Simulation summary

monoclinic Tl3K2RbI6 in C2/m
functional: PET-OMAD-S (machine-learned potential)
unit cell volume (24 atoms): 1026 Å³

Cr4Rh2Ir3 in C2/m
functional: r²SCAN
unit cell volume: 245.9 Å³
number of formula units Z: 2
volume per atom: 13.66 Å³

orthorhombic ordered Hg0.5Zn0.5S in Pna21
functional: r²SCAN
unit cell volume: 360.3 Å³
number of atoms in the cell: 16

Na2SiTeO6 in R3
functional: r2SCAN+rVV10
unit cell volume (hexagonal axes, Z = 3): 336.8 Å³

tetragonal MgKP in P4/nmm
functional: PET-OMAD-S (machine-learned potential)
unit cell volume: 147.0 Å³
number of atoms in the cell: 6

orthorhombic In2AgCu3Au2 in C222
functional: PBEsol
unit cell volume: 252.8 Å³
number of formula units Z: 2

tetragonal LaBa2O3F in P4/nmm
functional: r²SCAN
unit cell volume (Z = 2): 290.0 Å³

cubic CdHe2TiF6 in Fm-3m
functional: LDA
unit cell volume (Z = 4): 516.7 Å³

Nb7Ru in Im-3m
functional: PBEsol
unit cell volume (Z = 2): 269.2 Å³

tetragonal HfTe in P4/nmm
functional: BEEF-vdW
unit cell volume (Z = 2): 103.9 Å³

monoclinic Bi2NbRb7Sb2 in P21
functional: r2SCANh
unit cell volume: 1062 Å³
number of atoms in the cell: 24

trigonal Al2Ti6O in P-3m1
functional: r²SCAN
unit cell volume (9 atoms): 135.4 Å³

rock-salt scandium nitride in Fm-3m
functional: LDA
unit cell volume (8 atoms): 86.55 Å³

orthorhombic NbScSr2O6 in Amm2
functional: WC
unit cell volume: 265.4 Å³
number of formula units Z: 2

rhombohedral NpB2C in R-3m
functional: PBE
unit cell volume (hexagonal axes): 396.0 Å³
number of atoms in the cell: 36

tetragonal GaIn2P2As in I-4m2
functional: PET-MAD-S 1.6 (machine-learned potential)
unit cell volume: 295.6 Å³
number of atoms in the cell: 12

rhombohedral WZr3Se6 in R-3
functional: r²SCAN
unit cell volume (hexagonal axes, 30 atoms): 665.0 Å³
volume per atom: 22.17 Å³

sphalerite (zinc sulfide)
functional: HISS
unit cell volume (Z = 4): 156.6 Å³

monoclinic SnTeS4 in P2/m
functional: PET-MAD-S 1.6+D3(BJ) (machine-learned potential)
unit cell volume (Z = 1): 141.9 Å³
volume per atom: 23.66 Å³

trigonal SnBa3Ge2O8 in P-3m1
functional: r²SCAN
unit cell volume (Z = 1): 234.8 Å³
volume per atom: 16.77 Å³

Pb2WO5 in C2/m
functional: r2SCAN+rVV10
unit cell volume: 545.6 Å³
number of atoms in the cell: 32

CuAl2O4 in Fd-3m
functional: PET-OMat-S (machine-learned potential)
unit cell volume (56 atoms): 542.9 Å³

cubic FeV in Pm-3m
functional: PET-OMat-S (machine-learned potential)
unit cell volume (2 atoms): 23.83 Å³

stannite copper cadmium germanium selenide
functional: PBEsol
unit cell volume: 363.3 Å³
number of formula units Z: 2